| formula | symmetry | system | functional | remark | result | measured |
|---|---|---|---|---|---|---|
| tetragonal Rh4GaAl3 | P4/mmm, tetragonal | - | HSE03 | - | electronic density of states near the Fermi level (within about 0.4 eV) 0.253 states/eV per atom | - |
| Sr6ZnOs2O12 | C2/m | - | DFT-r2SCAN | - | effective mass of electrons 10.00 m_e | - |
| diamond cubic Si | - | S on a lattice site (SSi) | r²SCAN with HSE06 band edges | further charges may be stable | photoluminescence linewidth at room temperature for recombination of a conduction-band electron with the defect in charge state +2 0.18 eV | - |
| monoclinic RbC2AsO6 | C2/c, monoclinic | - | DFT-HSE06 | - | calculated bandgap 6.2 eV | - |
| AgGeSiP3 | Cm | As on Si's site | r²SCAN with HSE06 band edges | - | transition level ε(−1/0) measured from the VBM 0.04 eV; transition level ε(−1/0) measured down from the CBM 0.27 eV | - |
| 1T-SnSe2 | P-3m1 | at 600 K | r²SCAN+rVV10 | - | lattice thermal conductivity (k_L) 3.4 W/mK; κ_L (isotopically pure) 3.4 W/mK; κ_L at 100 nm grain size 2.6 W/mK; phonon thermal diffusivity D_ph 2.2 mm²/s; C_V 1.56 MJ/(m³ K); heat-capacity-weighted phonon–phonon linewidth in per cent of frequency 3.4 | - |
| stannite-type Cu2FeSnSe4 | - | - | DFT-r2SCAN | - | per-axis rms displacement of Cu atoms from equilibrium at 0 K 0.054 Å; per-axis rms displacement of Fe atoms from equilibrium at 0 K 0.048 Å; per-axis rms displacement of Sn atoms from equilibrium at 0 K 0.039 Å; per-axis rms displacement of Se atoms from equilibrium at 0 K 0.043 Å | - |
| PuPt5 | F-43m | Au substituting for Pt (6-fold site), 1 in 20 | BEEF-vdW | not the ground state; doubtful: it includes the strain energy of another functional's geometry | energy of substitution 0.4 eV | - |
| bixbyite In2O3 | - | pair made of a C dopant on an O site and a F dopant on an O site (CO–FO) | DFT-HSE06 | C_O–F_O(+7) may not be converged | net spin moment at charge +7 0 μB | - |
| triclinic C17H15N7O | P-1, triclinic | - | r²SCAN+rVV10 shifted to the HSE06 gap | - | photon energy at which the direct absorption coefficient reaches 1 μm⁻¹ 3.65 eV; calculated absorption onset energy minus bandgap 0.02 eV; photon energy at which the direct absorption coefficient reaches 10 μm⁻¹ 3.65 eV; direct absorption coefficient at 589 nm 0.00 per μm; ideal solar conversion efficiency of a 0.5 micron thick PV cell without phonon-assisted absorption 0.7 % | - |
| CaCd2As2 | P-3m1 | - | r²SCAN+SOC | The undoped crystal's own electrons and holes change the coefficient by 10 μV/K or more up to 10¹⁸ per cm³ at 900 K, and the second set's often at heavier doping and lower temperature too. Those values hang on the gap, and on giving electrons and holes the same relaxation time. r2SCAN usually makes a gap too narrow. HSE06 gives these bands a gap of 0.87 eV | relaxation-time-normalized electrical conductivity of the undoped crystal at 600 K 0.0035 ×10¹⁸ per Ω m s; relaxation-time-normalized electrical conductivity of the undoped crystal at 900 K 0.064 ×10¹⁸ per Ω m s | - |
| Ca5Al2Sb | I4/mcm | - | DFT-r2SCAN | - | magnetization M 0.2 μB per atom | - |
| Si2(CN2)N2 | Aea2 | Ru on C's site | r²SCAN with HSE06 band edges | - | transition level ε(+1/+2) measured from the VBM 0.19 eV; transition level ε(+1/+2) measured down from the CBM 5.58 eV; transition level ε(0/+1) measured from the VBM 2.18 eV; transition level ε(0/+1) measured down from the CBM 3.59 eV; transition level ε(−1/0) measured from the VBM 2.60 eV; transition level ε(−1/0) measured down from the CBM 3.18 eV | - |
| Li2BeBr4 | I-42m | - | r²SCAN+rVV10 | - | heat of formation -1.5 eV atom⁻¹ | - |
| LuNi2Si2 | I4/mmm | +2% uniaxial strain along [100] | r²SCAN+rVV10 | - | volume 14 A^3/atom | - |
| Ca2RhZrO6 | P21/c | - | DFT-r2SCAN | - | 4d-projected electron count per Rh site in the occupied bands 6.9; occupied Rh 4d band centre relative to the VBM -3.46 eV; 4d-projected electron count per Zr site in the occupied bands 1.9; occupied Zr 4d band centre relative to the VBM -4.17 eV; 2p-projected electron count per O site in the occupied bands 5.0; occupied O 2p band centre relative to the VBM -3.31 eV | - |
| rhombohedral In2Ga3NAs4 | R3m, rhombohedral | - | DFT-r2SCAN | without LO-TO splitting | highest optical phonon frequency at Γ 581 cm⁻¹ | - |
| trigonal Mo2Se3S | P3m1, trigonal | N dopant on a Se site (NSe), 1b site (1/3, 2/3, 0.87) | r²SCAN+rVV10 with HSE06 band edges | - | number of unpaired electrons in the 0 charge state 1; number of unpaired electrons in the -1 charge state 0.00 | - |
| triclinic OsI2F6 | P-1, triclinic | - | r²SCAN+rVV10 | - | mean net atomic charge of Os from Bader analysis 2.75 e; mean net atomic charge of I from Bader analysis 0.47 e; mean net atomic charge of F from Bader analysis -0.61 e | - |
| trigonal TiNbC | P3m1, trigonal | - | DFT-r2SCAN | - | wavelength of the dip in R(λ) 430 nm; R at the reflectance dip 43 % | - |
| tetragonal MgHgSi2P4 | I-4, tetragonal | Mg-site vacancy (VMg), under the most favorable growth conditions for the defect | r²SCAN with HSE06 band edges | further charges may be stable | defect formation energy at mid-gap 1.76 eV | - |
| rhombohedral CaNi(CO3)2 | R-3, rhombohedral | at T = 600 K | r²SCAN+U | - | phonon frequency below which 50% of the heat is carried for a grain size of 100 nm 93 cm⁻¹; phonon frequency below which 90% of the heat is carried for a grain size of 100 nm 226 cm⁻¹ | - |
| monoclinic Ge(SeO3)2 | P2_1/c, monoclinic | - | DFT-r2SCAN | - | 44 component of the elastic stiffness tensor in Voigt notation 59.5 GPa; 55 component of the elastic stiffness tensor in Voigt notation 42.7 GPa; 66 component of the elastic stiffness tensor in Voigt notation 24.0 GPa; 15 component of the elastic stiffness tensor in Voigt notation 7.4 GPa; 25 component of the elastic stiffness tensor in Voigt notation 3.2 GPa; 35 component of the elastic stiffness tensor in Voigt notation 3.5 GPa | - |
| tetragonal Zn9Ga2Al | P4/mmm, tetragonal | - | DFT-r2SCAN | - | wavelength of the dip in R(λ) 520 nm; R at the reflectance dip 76 % | - |
| orthorhombic Sc2FeNiGa4 | Amm2, orthorhombic | - | DFT-r2SCAN | - | 44 component of the elastic stiffness tensor in Voigt notation 39.2 GPa; 55 component of the elastic stiffness tensor in Voigt notation 75.6 GPa; 66 component of the elastic stiffness tensor in Voigt notation 87.7 GPa | - |
| Pm-3m LaSn3(111) on P-3m1 La2O3(0001) | - | - | r²SCAN+rVV10 | - | closest atomic contact across the interface 2.28 Å; interfacial dipole energy 0.224 eV | - |
| GeTa2O6 | Cc | W on Ta's site, site 4a at 0.33 0.25 0.03 | r²SCAN with HSE06 band edges | - | number of unpaired electrons in the +1 charge state 0.00; number of unpaired electrons in the 0 charge state 1; number of unpaired electrons in the -1 charge state 2 | - |
| monoclinic La2Fe5B4 | C2/m, monoclinic | - | DFT-r2SCAN | - | site-resolved magnetic moment (La) -0.20 μB | - |
| monoclinic BaMnVF7 | C2/c, monoclinic | - | r²SCAN+U shifted to the HSE06 gap | - | refractive index n_c at 589 nm 1.57; index of refraction for a-polarized light (589 nm) 1.59; real part of the refractive index for E ∥ b at 589 nm 1.62 | - |
| tetragonal Zr5ZnSb2 | I4/mcm, tetragonal | - | DFT-r2SCAN | - | ε_2^inter(0.5 eV) 70; ε_2^inter(0.75 eV) 46; ε_2^inter(1 eV) 37; ε_2^inter(1.25 eV) 33; ε_2^inter(1.5 eV) 24; ε_2^inter(2 eV) 13 | - |
| 1T-PdTe2 | - | +2% strain along [11-20], no Poisson relaxation | WC | - | calculated bandgap 0.0 eV | unstrained PdTe2 (C6, P-3m1): band gap 0 eV (a metal, no gap) |
| orthorhombic CaCrO(AsO4) | P2_12_12_1, orthorhombic | - | r²SCAN+U | - | mean net atomic charge of Ca from Bader analysis 1.65 e; mean net atomic charge of Cr from Bader analysis 1.88 e; mean net atomic charge of As from Bader analysis 2.82 e; mean net atomic charge of O from Bader analysis -1.27 e | - |